DFT results

Y3Pd2Al (P4/mmm) was studied in PBEsol+DMFT, where its electronic specific heat coefficient equals 8.832 mJ/(mol K²).
Ni8Ga2Sb (C2/m) was studied in PBEsol+DMFT, where its electronic specific heat coefficient equals 28.93 mJ/(mol K²).
The (110) surface of MnFe3Co (Imm2) (6.0 Å film) was studied in PBEsol+DMFT, where its electronic specific heat coefficient equals 59.10 mJ/(mol K²).
In5Ni (P4/mmm) was studied in PBEsol+DMFT, where its electronic specific heat coefficient equals 8.100 mJ/(mol K²).
Fe2CoGa4 (I4/mmm) was studied in PBEsol+DMFT, where its electronic specific heat coefficient equals 8.792 mJ/(mol K²).
Within PBEsol+DMFT, LaCuSb2O7Cl (P4/mmm) is found to have an electronic specific heat coefficient of 22.61 mJ/(mol K²).
TiGe (Cmcm) was studied in PBEsol+DMFT, where its electronic specific heat coefficient equals 1.972 mJ/(mol K²).
TiNb2B2 (101) (P4/mbm) (t_film = 11.5 Å) was studied in PBEsol+DMFT, where its electronic specific heat coefficient equals 9.730 mJ/(mol K²).